Simulation summary

Al3Ni3Fe2 in Amm2 / PET-OMat-S (machine-learned potential) / unit cell volume 189.3 Å³ / number of formula units Z 2
AuRhLa3 in Cmcm / DFT-r2SCAN / unit cell volume 602.0 Å³ / number of atoms in the cell 20
Co5IrMo2 in Amm2 / mBEEF / unit cell volume (Z = 2) 188.2 Å³ / volume per atom 11.76 Å³
Be8Fe4Zr in I4/mmm / DFT-r2SCAN / unit cell volume (Z = 2) 273.3 Å³
indium tantalate in F-43m / B3LYP / unit cell volume (24 atoms) 719.2 Å³ / volume per atom 29.97 Å³
C2H6Hg in P21/c / PET-OMAD-S+D3(BJ) (machine-learned potential) / unit cell volume (Z = 4) 344.2 Å³
Na5WSbS8 in I-4 / DFT-r2SCAN / unit cell volume (60 atoms) 1514 Å³
carbon ditelluride in Ibam / PET-OMAD-S+D3(BJ) (machine-learned potential) (remark: doubtful: it relaxed to a cell whose proportions differ from the given one's by over 8%) / unit cell volume (12 atoms) 307.9 Å³
SnAu8Si in P-42m / DFT-HSE06 / unit cell volume 196.5 Å³ / number of formula units Z 1
HfNbCSi in P4/mmm / DFT-r2SCAN / unit cell volume (Z = 1) 59.70 Å³
BiScNa2S4 in P2/m / DFT-r2SCAN / unit cell volume (8 atoms) 176.6 Å³
B2 nickel monosilicide / DFT-r2SCAN / unit cell volume (Z = 1) 21.92 Å³ / volume per atom 10.96 Å³
Ba4Pd8As4BiSb3 in Amm2 / DFT-r2SCAN / unit cell volume 931.9 Å³ / number of atoms in the cell 40
CdBaGe in P63/mmc / DFT (LDA) / unit cell volume 170.6 Å³ / number of formula units Z 2
Cu3Ca2SrO6 in C2/m / DFT-HSE06 / unit cell volume 293.7 Å³ / number of formula units Z 2
vacancy-ordered double perovskite cesium tellurium bromide / DFT-PBE / unit cell volume 1455 Å³ / number of atoms in the cell 36 / volume per atom 40.42 Å³
CsKO2Cl in Cm / DFT-PBEsol / unit cell volume (Z = 2) 265.0 Å³
CuNi4O5 in C2/m / DFT-r2SCAN / unit cell volume 183.4 Å³ / number of formula units Z 2
Ti2FeRe in P4/mmm / DFT (LDA) / unit cell volume 53.25 Å³ / number of atoms in the cell 4
CoV2B6 in P6/mmm / DFT-r2SCAN / unit cell volume 69.84 Å³ / number of formula units Z 1
CrCoCuF6 in P-31c / r²SCAN+U / unit cell volume (Z = 2) 214.0 Å³
Mo8P5 in Pm / DFT-r2SCAN / unit cell volume (Z = 1) 185.8 Å³
PdCoRb2Cl6 in P4/mmm / r²SCAN+U+rVV10 / unit cell volume 238.0 Å³ / number of atoms in the cell 10
CrMoP4 in Cm / DFT-r2SCAN / unit cell volume 163.6 Å³ / number of formula units Z 2